First-principles data

[r2SCAN+rVV10 with independent particles and HSE06's gap, at long wavelengths] Li₂Sr₅Ca₁₀Si₄S₁₈ (R3̄m, rhombohedral): long-wavelength birefringence in the independent-particle approximation = 0.036
[r2SCAN with independent particles and HSE06's gap, at long wavelengths] Ga4Se3 (Pnnm): long-wavelength birefringence in the independent-particle approximation = 0.324, index of refraction n(λ → ∞) at the independent-particle level = 3.57